Computed values

At the r2SCAN + spin-orbit coupling level, KTlIn2I4 (P2/m) shows a valence spin splitting of 0.00 meV, a valence spin splitting coefficient α of 0.00 eV Å, a conduction spin splitting of 0.00 meV and a conduction spin splitting coefficient α of 0.00 eV Å.
According to r²SCAN, the Zr-Ru-Au compound Zr2RuAu (P4/mmm, No. 123) has a calculated band gap with spin-orbit coupling of 0.00 eV.